DFT results

| Compound | Space group | Case | Functional | Remark | Result |
|---|---|---|---|---|---|
| Sr4Zn3Si5 | P63/mmc | (11-22) surface | r2SCAN | - | surface energy 0.93 J m⁻² |
| orthorhombic B4CrY | Pbam | (0 1 0) surface, outermost layer 2 B, subsurface Y | r2SCAN | - | mean in-plane tensile surface stress 0.3 N/m |
| monoclinic CaCrLaO6Ta | Pc | - | r2SCAN+U and HSE06 | - | elastic modulus c11 256 GPa; elastic modulus c12 123 GPa; elastic modulus c13 99.0 GPa; elastic modulus c22 258 GPa; elastic modulus c23 86.4 GPa; elastic modulus c33 127 GPa |
| tetragonal Au4Be3 | P4/mmm | spin-orbit: if heavy | Eliashberg theory (on r2SCAN's linear response, with PBEsol's spin-orbit correction) | - | superconducting critical temperature Tc from the isotropic Eliashberg equations 2.5 K; superconducting transition temperature from anisotropic Eliashberg theory in r2SCAN, including any correction for spin-orbit coupling 2.6 K; electron-phonon coupling strength 0.66; ω_log (r2SCAN, with any SOC correction) 11.6 meV; Sommerfeld coefficient γ (r2SCAN, SOC-corrected where applicable) 6.44 mJ/(mol K²); clean-limit London penetration depth (r2SCAN, with any spin-orbit correction) 33 nm |
| orthorhombic KNiAsO4·H2O | Pmn2_1 | - | r2SCAN+U | - | EFG Vzz (K) -1.44 ×10²¹ V/m²; asymmetry parameter η of the K EFG tensor 0.38; magnitude of the K quadrupole coupling constant 2.10 MHz; highest NQR transition frequency for K 1.07 MHz; EFG Vzz (Ni) -1.18 ×10²¹ V/m²; asymmetry parameter η of the Ni EFG tensor 0.01 |
| Ba2PbB6O12 | R-3 | - | HSE06 | - | theoretical direct band gap 5.55 eV; theoretical electronic band gap Eg with SOC included 4.96 eV; theoretical lowest direct energy gap with spin–orbit effects 5.15 eV |
| tetragonal CoGe4 | I4/mmm | - | r2SCAN | - | average interband contribution to Im(ε) in the 800–2500 nm range 43 |
| rhombohedral NP3Sr6 | R-3 | - | r2SCAN+rVV10 | - | bulk modulus K 36 GPa |
| ZnSiAs2(110) [I-42d]/Ge(110) [Fd-3m] heterointerface | - | - | r2SCAN+rVV10 | not checked against measurements | hole barrier from ZnSiAs2 into Ge -0.71 eV; electron barrier from Ge into ZnSiAs2 0.25 eV |
| BaAl2Si2 | Pnma | - | r2SCAN | - | E_form -0.37 eV/atom |
| triclinic AgBSe2 | P-1 | - | r2SCAN with spin–orbit coupling | The undoped crystal's own electrons and holes change the coefficient by 10 μV/K or more up to 10¹⁸ per cm³ at 900 K, and the second set's often at heavier doping and lower temperature too. Those values hang on the gap, and on giving electrons and holes the same relaxation time. r2SCAN usually makes a gap too narrow. HSE06 gives these bands a gap of 1.67 eV | intrinsic electron or hole concentration at 600 K 1e+15 cm⁻³; intrinsic electron or hole concentration at 900 K 8.6e+16 cm⁻³ |
| La2BiInO7 | Imma | - | r2SCAN | - | phonon contribution to the Helmholtz free energy (T = 50 K) 55 meV per atom; phonon contribution to the Helmholtz free energy (T = 100 K) 53 meV per atom; phonon contribution to the Helmholtz free energy (T = 200 K) 41 meV per atom; phonon contribution to the Helmholtz free energy (T = 298 K) 21 meV per atom; phonon contribution to the Helmholtz free energy (T = 600 K) -78 meV per atom; phonon contribution to the Helmholtz free energy (T = 1000 K) -267 meV per atom |
| triclinic Cs2CuF12Fe3 | P-1 | - | r2SCAN+U | - | EFG Vzz (Cs) -3.62 ×10²¹ V/m²; asymmetry parameter η of the Cs EFG tensor 0.46; magnitude of the Cs quadrupole coupling constant 0.300 MHz; highest NQR transition frequency for Cs 0.063 MHz; EFG Vzz (Cu) -21.8 ×10²¹ V/m²; asymmetry parameter η of the Cu EFG tensor 0.72 |
| tetragonal BRh3Sn | I4/mcm | - | r2SCAN | - | density of states at the Fermi level 0.27 per eV per atom |
| cubic CMgSc3 | Pm-3m | - | LDA | - | cell volume per atom 18.5 Å³ per atom |
| Ba2Mo2N5 | C2/m | - | r2SCAN | - | lightness in the CIE L*a*b* color space 61; color coordinate a* 0.00; CIE 1976 b* coordinate 3; CIE 1976 a,b chroma 3 |
| monoclinic SZn2Zr4 | C2/m | - | r2SCAN | - | width of the energy range where the principal components of Re ε differ in sign 0.00 eV; average interband contribution to Im(ε) in the 800–2500 nm range 30 |
| trigonal NaP2RbZn2 | P-3m1 | - | r2SCAN | - | effective mass of electrons 0.41 m_0 |
| trigonal Mo2Te6W | P3m1 | - | r2SCAN with spin–orbit coupling | The undoped crystal's own electrons and holes change the coefficient by 10 μV/K or more up to 10¹⁸ per cm³ at 600 K and up to 10¹⁹ at 900 K, and the second set's often at heavier doping and lower temperature too. Those values hang on the gap, and on giving electrons and holes the same relaxation time. r2SCAN usually makes a gap too narrow. HSE06 gives these bands a gap of 0.87 eV | intrinsic a-axis thermopower at 600 K 64 uV/K; intrinsic a-axis thermopower at 900 K 12 uV/K |
| hexagonal RhScZn | P-62m | - | r2SCAN | - | density of states at the Fermi level 0.67 per eV per atom |
| NaCu4As2 | R-3m | - | r2SCAN | - | Cu 3d electron count per atom (filled states) 9.8; centre of gravity of the occupied Cu 3d states with respect to the Fermi energy -3.05 eV; As 4s electron count per atom (filled states) 1.7; centre of gravity of the occupied As 4s states with respect to the Fermi energy -11.26 eV; As 4p electron count per atom (filled states) 4.2; centre of gravity of the occupied As 4p states with respect to the Fermi energy -3.42 eV |
| monoclinic Al2Cu2Se3Te | C2 | Va(Se), Wyckoff position 4c at (0.25, 0.26, 0.75), growth conditions giving the defect its lowest formation energy | r2SCAN with HSE06 band edges | further charges may be stable | defect formation energy at mid-gap 2.34 eV |
| monoclinic Ag2Ba3In4 | C2/m | - | r2SCAN | - | product of resistivity and electron mean free path along the least favourable axis 40.1 ×10⁻¹⁶ Ω m² |
| K3Ga2As2 | Immm | - | r2SCAN+rVV10 | - | nearest-neighbour spacing d(Ga–Ga) 2.40 Å; minimum Ga–As interatomic distance 2.44 Å; minimum K–As interatomic distance 3.44 Å; minimum K–Ga interatomic distance 3.52 Å |